| formula | space group | functional | volume-normalised absorption cross-section of a small spherical particle in water over 400–700 nm [μm²/μm³] | volume-normalised absorption cross-section of a small spherical particle in water over 700–1350 nm [μm²/μm³] |
|---|---|---|---|---|
| tetragonal Sc5Pd4Al | P4/mmm | r2SCAN meta-GGA | 27 | 7.4 |
| BaRu2Al9 | P6/mmm | r2SCAN meta-GGA | 12 | 7.5 |
| Zr2RhGa8 | P4/mmm | r2SCAN meta-GGA | 14 | 4.7 |
| rhombohedral NiPd | R-3m | r2SCAN meta-GGA | 15 | 3.3 |